[PET-OMat-S (machine-learned potential)] Rb2PtSi2 in P-3m1: conventional cell volume (Z = 1) = 208.7 Å³
[r²SCAN] Cd1 Hg1 Na4 Se8 Sn2 in P-42m: conventional cell volume = 410.7 Å³, number of formula units Z = 1, volume per atom = 25.67 Å³
[GGA-PBEsol] Ga2 P1 Sb1 in I-42d: conventional cell volume = 382.1 Å³, number of formula units Z = 4
[GGA-PBEsol] Al2 S1 Se3 Tl2 in Pm: conventional cell volume = 236.0 Å³, number of formula units Z = 1